First-principles data

formula  space group  functional  elastic modulus c11 [GPa]  elastic modulus c12 [GPa]  elastic modulus c13 [GPa]  elastic modulus c22 [GPa]  elastic modulus c23 [GPa]  elastic modulus c33 [GPa]
CdV2(P2O7)2  P-1, No. 2  r²SCAN+U  162  62.4  59.5  192  67.6  127